rhombohedral ZrHTeI (R3m)
functional: r²SCAN+rVV10
conventional cell volume (hexagonal axes): 276.1 Å³
number of atoms in the cell: 12

rhombohedral Ba2BiTaO6
functional: PBEsol
volume of the conventional unit cell (hexagonal axes, Z = 3): 465.8 Å³
volume per atom: 15.53 Å³

tetragonal TiCoAl (I4mm)
functional: r²SCAN+rVV10
volume of the conventional unit cell (6 atoms): 79.88 Å³

tetragonal IrAuSn4 (P4/mmm)
functional: r2SCAN
unit cell volume (6 atoms): 139.0 Å³

RuNiSi4 (P4/mmm)
functional: PBEsol
unit cell volume (Z = 1): 83.23 Å³

trigonal Sc2GaN3 (P-3m1)
functional: LAK
cell volume (Z = 1): 65.95 Å³

orthorhombic Th2ScH6 (Immm)
functional: r²SCAN+rVV10
unit cell volume (Z = 2): 218.0 Å³

monoclinic Rb2GeSeTe (P2_1/m)
functional: PET-OMat-S (machine-learned potential)
cell volume V (10 atoms): 421.4 Å³

orthorhombic EuRhIn (Pnma)
functional: PBE+U
volume of the unit cell (12 atoms): 284.4 Å³
volume per atom: 23.70 Å³

tetragonal LiAgF4 (I4/mcm)
functional: r2SCAN
unit-cell volume (Z = 4): 280.8 Å³

tetragonal tin selenide (I4/m)
functional: HSE06
cell volume (16 atoms): 552.5 Å³

trigonal La3YSe6 (P3m1)
functional: HSE06
unit cell volume (Z = 1): 293.5 Å³

BaCa2F6 (Immm)
functional: optB88-vdW
unit cell volume: 284.3 Å³
number of formula units Z: 2

monoclinic Sr2PbNbO6 (P2_1/c)
functional: r2SCAN
unit cell volume: 290.2 Å³
number of formula units Z: 2
volume per atom: 14.51 Å³

HfMoS3Te (P3m1)
functional: r²SCAN+D3(BJ)
conventional cell volume: 127.6 Å³
number of atoms in the cell: 6

hexagonal TaAu2 (P6/mmm)
functional: HSE06
cell volume V (3 atoms): 51.16 Å³

triclinic In3PO4 (P1)
functional: r2SCAN
volume of the unit cell: 139.4 Å³
number of formula units Z: 1

Sn2Se3 (P-3m1)
functional: r²SCAN+rVV10
cell volume V (5 atoms): 130.7 Å³
volume per atom: 26.13 Å³

4H-germanium
functional: PBE
cell volume (8 atoms): 190.8 Å³

cubic V14GaBi (F23)
functional: PBEsol
unit cell volume (Z = 4): 879.4 Å³

monoclinic EuSnI4 (P2/m)
functional: r2SCAN
conventional cell volume: 269.7 Å³
number of atoms in the cell: 6

tetragonal Ru3Si (I4/mmm)
functional: r2SCAN
unit cell volume (8 atoms): 105.4 Å³
volume per atom: 13.17 Å³

trigonal InGa2SbAs2 (P3m1)
functional: LDA
volume of the conventional unit cell (Z = 1): 155.0 Å³

β-molybdenum disilicide (P6_222)
functional: LDA
unit-cell volume: 117.1 Å³
number of formula units Z: 3